DFT results

Mg2Co5NiB2 (P4/mbm, No. 127) was studied in r²SCAN, where its occupation n_3d per Co atom equals 7.9, its mean energy of the filled cobalt 3d states measured from the Fermi level equals -2.07 eV, its occupation n_3d per Ni atom equals 8.8, its mean energy of the filled nickel 3d states measured from the Fermi level equals -2.27 eV, its occupation n_2p per B atom equals 2.9 and its mean energy of the filled boron 2p states measured from the Fermi level equals -4.28 eV.

HfP2 (P4/nmm, No. 129) was studied in r²SCAN, where its occupation n_5d per Hf atom equals 3.1, its mean energy of the filled hafnium 5d states measured from the Fermi level equals -3.77 eV, its occupation n_3p per P atom equals 3.5 and its mean energy of the filled phosphorus 3p states measured from the Fermi level equals -3.80 eV.

Within r²SCAN+U, Hg4NiF10 (C2/m, No. 12) is found to have an occupation n_5d per Hg atom of 9.9, a centre of gravity of the occupied Hg 5d states with respect to the top of the valence band of -3.85 eV, an occupation n_3d per Ni atom of 8.1, a centre of gravity of the occupied Ni 3d states with respect to the top of the valence band of -1.95 eV, an occupation n_2p per F atom of 5.7 and a centre of gravity of the occupied F 2p states with respect to the top of the valence band of -2.69 eV.

LaAcH6 (R-3m, No. 166) was studied in r²SCAN, where its occupation n_5f per Ac atom equals 0.5, its centre of gravity of the occupied Ac 5f states with respect to the top of the valence band equals -3.76 eV, its occupation n_1s per H atom equals 1.1 and its centre of gravity of the occupied H 1s states with respect to the top of the valence band equals -4.47 eV.

Within r²SCAN, La2Ir4ZnSb3 (P-4m2) is found to have an occupation n_3d per Zn atom of 10, a mean energy of the filled zinc 3d states measured from the Fermi level of -7.36 eV, an occupation n_5s per Sb atom of 1.5, a mean energy of the filled antimony 5s states measured from the Fermi level of -10.71 eV, an occupation n_5p per Sb atom of 3.3 and a mean energy of the filled antimony 5p states measured from the Fermi level of -4.47 eV.

Within r²SCAN, Ni3Sn5Sb (P2/m, No. 10) is found to have an occupation n_3d per Ni atom of 8.9, a mean energy of the filled nickel 3d states measured from the Fermi level of -2.15 eV, an occupation n_5s per Sn atom of 1.6, a mean energy of the filled tin 5s states measured from the Fermi level of -7.05 eV, an occupation n_5p per Sn atom of 2.5 and a mean energy of the filled tin 5p states measured from the Fermi level of -3.12 eV.

CdCoP2O7 (P1) was studied in r²SCAN+U, where its occupation n_2p per O atom equals 5.1 and its centre of gravity of the occupied O 2p states with respect to the top of the valence band equals -3.66 eV.

PbFeGe3O7(OH)2·H2O (P21/m) was studied in r²SCAN+U, where its occupation n_1s per H atom equals 0.3 and its centre of gravity of the occupied H 1s states with respect to the top of the valence band equals -8.21 eV.

Within r²SCAN, MgAg7In2Sn2 (I4/mmm, No. 139) is found to have an occupation n_5s per Sn atom of 1.6, a mean energy of the filled tin 5s states measured from the Fermi level of -6.86 eV, an occupation n_5p per Sn atom of 2.6 and a mean energy of the filled tin 5p states measured from the Fermi level of -3.01 eV.

TiRhGe (Pnma) was studied in r²SCAN, where its occupation n_3d per Ti atom equals 2.8, its mean energy of the filled titanium 3d states measured from the Fermi level equals -1.88 eV, its occupation n_4d per Rh atom equals 8.3, its mean energy of the filled rhodium 4d states measured from the Fermi level equals -3.15 eV, its occupation n_4s per Ge atom equals 1.4 and its mean energy of the filled germanium 4s states measured from the Fermi level equals -9.65 eV.

Within r²SCAN+rVV10, CsBiSnSe4 (P2_1/m, No. 11) is found to have an occupation n_5p per Cs atom of 6.0, a centre of gravity of the occupied Cs 5p states with respect to the top of the valence band of -8.04 eV, an occupation n_6s per Bi atom of 2.0, a centre of gravity of the occupied Bi 6s states with respect to the top of the valence band of -10.09 eV, an occupation n_6p per Bi atom of 2.2 and an occupation n_5s per Sn atom of 1.2.

Within r²SCAN, Cu2Se (P4_32_12, No. 96) is found to have an occupation n_3d per Cu atom of 9.8, a centre of gravity of the occupied Cu 3d states with respect to the top of the valence band of -2.50 eV, an occupation n_4p per Se atom of 4.9 and a centre of gravity of the occupied Se 4p states with respect to the top of the valence band of -4.20 eV.

La5RhSe4 (I4/mmm, No. 139) was studied in r²SCAN+rVV10, where its occupation n_5d per La atom equals 2.0, its mean energy of the filled lanthanum 5d states measured from the Fermi level equals -3.03 eV, its occupation n_4f per La atom equals 0.2, its mean energy of the filled lanthanum 4f states measured from the Fermi level equals -2.37 eV, its occupation n_4d per Rh atom equals 8.3 and its mean energy of the filled rhodium 4d states measured from the Fermi level equals -2.56 eV.

Within r²SCAN, Ca6InO8 (Fm-3m, No. 225) is found to have an occupation n_5s per In atom of 0.7, a mean energy of the filled indium 5s states measured from the Fermi level of -5.34 eV, an occupation n_5p per In atom of 0.8, a mean energy of the filled indium 5p states measured from the Fermi level of -2.62 eV, an occupation n_2p per O atom of 5.3 and a mean energy of the filled oxygen 2p states measured from the Fermi level of -1.37 eV.

pyrite-type PdSb2 was studied in r²SCAN, where its occupation n_4d per Pd atom equals 9.2, its mean energy of the filled palladium 4d states measured from the Fermi level equals -3.80 eV, its occupation n_5s per Sb atom equals 1.7, its mean energy of the filled antimony 5s states measured from the Fermi level equals -9.23 eV, its occupation n_5p per Sb atom equals 3.2 and its mean energy of the filled antimony 5p states measured from the Fermi level equals -3.05 eV.

ordered Rb0.25K0.75H (I4/mmm, No. 139) was studied in r²SCAN, where its occupation n_4p per Rb atom equals 6.0, its centre of gravity of the occupied Rb 4p states with respect to the top of the valence band equals -10.24 eV, its occupation n_3p per K atom equals 6.0, its centre of gravity of the occupied K 3p states with respect to the top of the valence band equals -13.12 eV, its occupation n_1s per H atom equals 1.6 and its centre of gravity of the occupied H 1s states with respect to the top of the valence band equals -0.43 eV.

Ca2Ru7B8 (P42/m) was studied in r²SCAN, where its occupation n_4d per Ru atom equals 7.2, its mean energy of the filled ruthenium 4d states measured from the Fermi level equals -2.99 eV, its occupation n_2p per B atom equals 2.4 and its mean energy of the filled boron 2p states measured from the Fermi level equals -4.71 eV.

MnCu8 (I4/mmm, No. 139) was studied in r²SCAN, where its occupation n_3d per Mn atom equals 5.6, its mean energy of the filled manganese 3d states measured from the Fermi level equals -3.36 eV, its occupation n_3d per Cu atom equals 9.8 and its mean energy of the filled copper 3d states measured from the Fermi level equals -3.11 eV.

CaZn6Al (P4/mmm, No. 123) was studied in r²SCAN, where its occupation n_3d per Zn atom equals 10, its mean energy of the filled zinc 3d states measured from the Fermi level equals -7.50 eV, its occupation n_3p per Al atom equals 3.6 and its mean energy of the filled aluminum 3p states measured from the Fermi level equals -3.17 eV.

NbMnRuSi (F-43m, No. 216) was studied in r²SCAN, where its occupation n_4d per Nb atom equals 4.1, its mean energy of the filled niobium 4d states measured from the Fermi level equals -3.49 eV, its occupation n_3d per Mn atom equals 6.1, its mean energy of the filled manganese 3d states measured from the Fermi level equals -1.47 eV, its occupation n_4d per Ru atom equals 7.4 and its mean energy of the filled ruthenium 4d states measured from the Fermi level equals -3.35 eV.

alpha-Hg2Te2O7 was studied in r²SCAN, where its occupation n_5d per Hg atom equals 9.8, its centre of gravity of the occupied Hg 5d states with respect to the top of the valence band equals -4.92 eV, its occupation n_5s per Te atom equals 1.1, its centre of gravity of the occupied Te 5s states with respect to the top of the valence band equals -8.85 eV, its occupation n_5p per Te atom equals 1.5 and its centre of gravity of the occupied Te 5p states with respect to the top of the valence band equals -5.02 eV.

Within r²SCAN+rVV10, Y8P3Te3S (R-3m) is found to have an occupation n_4d per Y atom of 2.1, an occupation n_3p per P atom of 3.9, a mean energy of the filled phosphorus 3p states measured from the Fermi level of -3.43 eV, an occupation n_5s per Te atom of 1.6, a mean energy of the filled tellurium 5s states measured from the Fermi level of -12.46 eV and an occupation n_5p per Te atom of 4.5.

Within r²SCAN+rVV10, Sr5In2As6 (Pbam) is found to have an occupation n_5s per In atom of 1.1, a centre of gravity of the occupied In 5s states with respect to the top of the valence band of -6.27 eV, an occupation n_5p per In atom of 1.9, an occupation n_4s per As atom of 1.7, a centre of gravity of the occupied As 4s states with respect to the top of the valence band of -10.23 eV and an occupation n_4p per As atom of 4.3.

Within r²SCAN, BaCuIn2 (Cmcm, No. 63) is found to have an occupation n_5p per In atom of 2.6 and a mean energy of the filled indium 5p states measured from the Fermi level of -2.35 eV.

Within r²SCAN+rVV10, C6H11BrO2 (P2_1/c, No. 14) is found to have an occupation n_2p per C atom of 2.9, a centre of gravity of the occupied C 2p states with respect to the top of the valence band of -3.89 eV, an occupation n_1s per H atom of 0.7, a centre of gravity of the occupied H 1s states with respect to the top of the valence band of -4.30 eV, an occupation n_2p per O atom of 4.7 and a centre of gravity of the occupied O 2p states with respect to the top of the valence band of -3.40 eV.

NaAgMoO4 (Pnma) was studied in r²SCAN, where its occupation n_4d per Ag atom equals 9.9, its centre of gravity of the occupied Ag 4d states with respect to the top of the valence band equals -1.52 eV, its occupation n_4d per Mo atom equals 3.5, its centre of gravity of the occupied Mo 4d states with respect to the top of the valence band equals -4.58 eV, its occupation n_2p per O atom equals 4.8 and its centre of gravity of the occupied O 2p states with respect to the top of the valence band equals -2.90 eV.

Within r²SCAN, Y2AgZn3Ga4 (P-4m2) is found to have an occupation n_4d per Y atom of 2.2, a mean energy of the filled yttrium 4d states measured from the Fermi level of -2.24 eV, an occupation n_4d per Ag atom of 9.7, a mean energy of the filled silver 4d states measured from the Fermi level of -5.39 eV, an occupation n_3d per Zn atom of 9.9 and a mean energy of the filled zinc 3d states measured from the Fermi level of -7.73 eV.

Sr3YIr8 (R3m, No. 160) was studied in r²SCAN, where its occupation n_4d per Y atom equals 2.1, its mean energy of the filled yttrium 4d states measured from the Fermi level equals -2.84 eV, its occupation n_5d per Ir atom equals 8.1 and its mean energy of the filled iridium 5d states measured from the Fermi level equals -2.62 eV.

Y4GaSnN (Cmcm) was studied in r²SCAN, where its occupation n_5s per Sn atom equals 1.3, its mean energy of the filled tin 5s states measured from the Fermi level equals -7.71 eV, its occupation n_5p per Sn atom equals 3.3, its mean energy of the filled tin 5p states measured from the Fermi level equals -2.18 eV, its occupation n_2p per N atom equals 4.1 and its mean energy of the filled nitrogen 2p states measured from the Fermi level equals -3.94 eV.

Within r²SCAN, La3Co2B2N3 (I4/mmm, No. 139) is found to have an occupation n_5d per La atom of 1.6, a mean energy of the filled lanthanum 5d states measured from the Fermi level of -2.71 eV, an occupation n_4f per La atom of 0.2, a mean energy of the filled lanthanum 4f states measured from the Fermi level of -2.07 eV, an occupation n_3d per Co atom of 7.9 and a mean energy of the filled cobalt 3d states measured from the Fermi level of -1.42 eV.

Pd3AuSn2 (Pmc2_1, No. 26) was studied in r²SCAN, where its occupation n_5p per Sn atom equals 2.7 and its mean energy of the filled tin 5p states measured from the Fermi level equals -4.08 eV.

Within r²SCAN, K2NaAg3(CN)6 (P-31m, No. 162) is found to have an occupation n_2p per N atom of 3.6 and a centre of gravity of the occupied N 2p states with respect to the top of the valence band of -3.09 eV.